Simulation summary

formula & symmetry & functional & result \\
\hline
BaSrNb2O6 & Fm-3m & r2SCAN & unit cell volume (40 atoms) 539.2 Å³; volume per atom 13.48 Å³ \\
tetragonal SiGa & I-4m2 & r2SCAN & unit-cell volume (4 atoms) 67.27 Å³; volume per atom 16.82 Å³ \\
fluorite-type LaH2 & Fm-3m & SevenNet-0 (machine-learned potential) & unit cell volume 180.2 Å³; number of atoms in the cell 12; volume per atom 15.02 Å³ \\
orthorhombic perovskite SrHfO3 & Pnma & HSE06 & unit cell volume (20 atoms) 273.0 Å³ \\